Calculated properties

crystal  space group  method  remark  result
SnHf2SiO8  No. 3  PBE  -  cell volume V 133.6 Å³; number of formula units Z 1; volume per atom 11.14 Å³
Cr3OsS4  No. 2  HISS  -  cell volume V 220.7 Å³; number of formula units Z 2
As  P63/mmc  LDA  -  cell volume V 39.12 Å³; number of atoms in the cell 2; volume per atom 19.56 Å³
PaNiRhGa2  No. 129  r2SCAN  -  cell volume V 165.8 Å³; number of atoms in the cell 10
ScNaTe2  No. 160  PBEsol  -  cell volume V (hexagonal axes, 12 atoms) 373.8 Å³
CsNaMnH6  F-43m  PBEsol  -  cell volume V (36 atoms) 567.7 Å³; volume per atom 15.77 Å³
Cu2HgSnS2Se2  No. 5  LDA  -  cell volume V (16 atoms) 350.4 Å³
CuAg3Hf2P4  Cm  PBEsol  -  cell volume V 345.0 Å³; number of atoms in the cell 20; volume per atom 17.25 Å³
Cd4Hg3S6Se  No. 160  PET-OMat-S+D3(BJ) (machine-learned potential)  -  cell volume V (hexagonal axes) 1092 Å³; number of atoms in the cell 42
Mo5Ge3  No. 140  PET-OMat-S (machine-learned potential)  -  cell volume V (Z = 4) 488.5 Å³
CuO  No. 160  PBEsol  -  cell volume V (hexagonal axes) 197.9 Å³; number of atoms in the cell 18
monoclinic Cu2GeS3  -  r2SCAN  -  cell volume V 438.5 Å³; number of formula units Z 4; volume per atom 18.27 Å³
Rb2Pd3Se4  Fddd  PBEsol  -  cell volume V (72 atoms) 1897 Å³
Y2PdAg  Fm-3m  HSE06  -  cell volume V 363.2 Å³; number of atoms in the cell 16; volume per atom 22.70 Å³
YScInN3  No. 44  MACE-MPA-0 (machine-learned potential)  -  cell volume V 156.9 Å³; number of atoms in the cell 12
Hg2SSe  No. 8  PBE  -  cell volume V (24 atoms) 671.0 Å³; volume per atom 27.96 Å³
MgPtO3  No. 148  r2SCAN  -  cell volume V (hexagonal axes) 322.8 Å³; number of atoms in the cell 30
ReAl  No. 221  CHGNet 0.3.0 (machine-learned potential)  -  cell volume V 28.66 Å³; number of formula units Z 1
ScMn2  No. 63  r2SCAN  -  cell volume V (Z = 8) 401.5 Å³
Hf5Nb  No. 8  PET-OMAD-S (machine-learned potential)  -  cell volume V (12 atoms) 252.4 Å³
CuTiNbO5  No. 4  r2SCAN  -  cell volume V (16 atoms) 219.5 Å³
LaYO3  P-6m2  r2SCAN  -  cell volume V 103.2 Å³; number of atoms in the cell 5
PbAg2SnS4  No. 74  r2SCAN  -  cell volume V (Z = 4) 675.4 Å³; volume per atom 21.11 Å³
D022-type Ni3Al  -  optB86b-vdW  -  cell volume V 89.27 Å³; number of formula units Z 2; volume per atom 11.16 Å³
ZrNi4Au  No. 216  r2SCAN  -  cell volume V (24 atoms) 311.5 Å³
LaIrGe  No. 62  r2SCAN  -  cell volume V (Z = 4) 249.4 Å³; volume per atom 20.78 Å³
MgSc2SnO6  P-3m1  rev-vdW-DF2  -  cell volume V (10 atoms) 125.0 Å³; volume per atom 12.50 Å³
Nb8NiRu3  No. 12  PBEsol  doubtful: it relaxed to a cell whose proportions differ from the given one's by over 8%  cell volume V (24 atoms) 385.2 Å³; volume per atom 16.05 Å³
Cd3SnTe4  No. 221  LAK  -  cell volume V (Z = 1) 248.3 Å³
anti-Ruddlesden-Popper Sr4P2O  -  r2SCAN+rVV10  -  cell volume V (Z = 2) 364.8 Å³; volume per atom 26.06 Å³
SrCaCl4  No. 123  PET-OMat-S (machine-learned potential)  -  cell volume V 164.2 Å³; number of formula units Z 1
BiSb3Te6  Pm  r2SCAN+D3(BJ)  -  cell volume V (Z = 1) 333.6 Å³; volume per atom 33.36 Å³